Simulation summary

Crystal; Symmetry; Functional; Result
SrTiF6; R-3; r2SCAN; "cell volume V (hexagonal axes) 407.8 Å³; number of formula units Z 3"
Co2VN3; Imm2, orthorhombic; r2SCAN; "cell volume V 127.0 Å³; number of atoms in the cell 12; volume per atom 10.58 Å³"
ZrPtPdIn; F-43m; HSE03; cell volume V (Z = 4) 286.2 Å³
Y2SeF4; R-3m; r2SCAN; cell volume V (hexagonal axes, Z = 3) 300.5 Å³
La2PdSn; Amm2; r2SCAN; "cell volume V 235.0 Å³; number of formula units Z 2; volume per atom 29.37 Å³"
PdAu2Sn2; C2/c, monoclinic; r2SCAN; "cell volume V 399.0 Å³; number of formula units Z 4"
Rb3NbSe3Te; R3m; PBEsol; "cell volume V (hexagonal axes) 863.8 Å³; number of formula units Z 3"
Ta3Ga; Pm-3n; HSE06; "cell volume V 137.7 Å³; number of formula units Z 2"